Simulation summary

Sr6Si2NH (space group No. 83)
functional: r²SCAN
total magnetic moment: 0.00 μB/formula unit